DFT results

La2BiO5 [#14] | HSE06 with spin–orbit coupling | intrinsic thermopower at 300 K with a scattering rate proportional to the density of states 34 μV/K | intrinsic thermopower at 600 K with a scattering rate proportional to the density of states 27 μV/K | intrinsic thermopower at 900 K with a scattering rate proportional to the density of states 14 μV/K
Zn2Pt16Si9 [#1], closely spaced dopants | hybrid DFT (HSE06) (remark: doubtful: it includes the strain energy of another functional's geometry) | pair interaction energy (negative = attractive) 0.034 eV
CsTmS2 [#166], S_i defect, under the most favorable growth conditions for the defect | r²SCAN+rVV10 with HSE06 band edges (remark: further charges may be stable) | midgap formation energy 1.54 eV
BiIn2GaSe6 [#15] | hybrid DFT (HSE06) | calculated band gap 1.84 eV
I-42d ZnGeP2(110) on I-42d CuGaS2(110) | r²SCAN+rVV10 (remark: not checked against measurements) | valence band offset of the film with respect to the substrate -0.02 eV | conduction band offset of the film with respect to the substrate 0.09 eV
LiCu2VSe4 [P-42m] | hybrid DFT (HSE06) | formation enthalpy -0.77 eV atom⁻¹
Mg2Hf2Ir3 [#166] | DFT (r2SCAN) | bulk modulus K 136 GPa
K2U3Te4O18 [#2] | DFT (r2SCAN) | single-crystal elastic constant C11 121 GPa | single-crystal elastic constant C12 13.2 GPa | single-crystal elastic constant C13 10.8 GPa | single-crystal elastic constant C22 117 GPa | single-crystal elastic constant C23 23.7 GPa | single-crystal elastic constant C33 74.5 GPa